Computed values

At the r2SCAN level, Ag6AuGa (P4/mmm) shows an energy above hull of 39 meV/atom, a cohesive energy of 2.95 eV/atom, a states at Fermi level of 0.25 per eV per atom, an unenhanced Sommerfeld coefficient of 4.64 mJ/(mol K²), a density of 11.07 g/cm³ and a formation energy with spin-orbit coupling of -0.019 eV/atom.
At the r2SCAN level, Na3Hg2F8 (C2/m) shows an energy above hull of 50 meV/atom, a cohesive energy of 2.97 eV/atom, a states at Fermi level of 0.41 per eV per atom, an unenhanced Sommerfeld coefficient of 12.6 mJ/(mol K²), a density of 5.55 g/cm³ and a formation energy with spin-orbit coupling of -2.110 eV/atom.
According to r2SCAN+rVV10, Pu2Br3F (C2/m) has an energy above hull of 72 meV/atom, a cohesive energy of 4.36 eV/atom, a states at Fermi level of 0.64 per eV per atom, an unenhanced Sommerfeld coefficient of 9.00 mJ/(mol K²), a density of 7.08 g/cm³ and a formation energy with spin-orbit coupling of -2.155 eV/atom.
At the r2SCAN level, Rh7In (Fm-3m) shows an energy above hull of 30 meV/atom, a cohesive energy of 5.16 eV/atom, a states at Fermi level of 0.92 per eV per atom, an unenhanced Sommerfeld coefficient of 17.44 mJ/(mol K²) and a density of 12.08 g/cm³.
According to r2SCAN, LaNi2Ge3 (I4/mmm) has an energy above hull of 62 meV/atom, a cohesive energy of 4.71 eV/atom, a states at Fermi level of 0.51 per eV per atom, an unenhanced Sommerfeld coefficient of 7.26 mJ/(mol K²) and a density of 7.48 g/cm³.
According to r2SCAN, Pt2AlCrO8 (Immm) has an energy above hull of 18 meV/atom, a cohesive energy of 4.97 eV/atom, a states at Fermi level of 0.31 per eV per atom, an unenhanced Sommerfeld coefficient of 8.6 mJ/(mol K²), a density of 8.27 g/cm³ and a formation energy with spin-orbit coupling of -1.560 eV/atom.
At the r2SCAN level, Sr2Pd6InGe (C2/m) shows an energy above hull of 79 meV/atom, a cohesive energy of 4.05 eV/atom, a states at Fermi level of 0.31 per eV per atom, an unenhanced Sommerfeld coefficient of 7.4 mJ/(mol K²) and a density of 7.62 g/cm³.
At the r2SCAN level, Sc3MnRu4 (P4/mmm) shows an energy above hull of 28 meV/atom, a cohesive energy of 5.49 eV/atom, a states at Fermi level of 0.59 per eV per atom, an unenhanced Sommerfeld coefficient of 11.04 mJ/(mol K²) and a density of 7.93 g/cm³.
According to r2SCAN, LaGa2Al2 (I4/mmm) has an energy above hull of 0.0 meV/atom, a cohesive energy of 3.91 eV/atom, a states at Fermi level of 0.45 per eV per atom, an unenhanced Sommerfeld coefficient of 5.30 mJ/(mol K²) and a density of 5.44 g/cm³.
According to r2SCAN, YMo2Ga2 (I4/mmm) has an energy above hull of 107 meV/atom, a cohesive energy of 4.57 eV/atom, a states at Fermi level of 0.28 per eV per atom, an unenhanced Sommerfeld coefficient of 3.35 mJ/(mol K²) and a density of 7.69 g/cm³.
At the r2SCAN level, SrLa2Si2 (P4/mbm) shows an energy above hull of 18 meV/atom, a cohesive energy of 4.45 eV/atom, a states at Fermi level of 0.38 per eV per atom, an unenhanced Sommerfeld coefficient of 4.45 mJ/(mol K²) and a density of 4.80 g/cm³.
At the r2SCAN level, Sc2TiIn3 (Cmmm) shows an energy above hull of 0.0 meV/atom, a cohesive energy of 3.78 eV/atom, a states at Fermi level of 0.43 per eV per atom, an unenhanced Sommerfeld coefficient of 6.12 mJ/(mol K²) and a density of 6.28 g/cm³.